First-principles data

band alignment in G0W0 (on r2SCAN's bands) gives the (100) surface of PbPo in Fm-3m (atoms: as cut, against: Si) a surface quasiparticle ionisation energy (IE) from G_0W_0 of 5.09 eV, a surface EA (G0W0) of 4.36 eV, an electron injection barrier from Si (G0W0) of 0.25 eV, a hole injection barrier from Si (G0W0) of -0.84 eV and a minimum band offset relative to Si (G0W0) of -0.84 eV.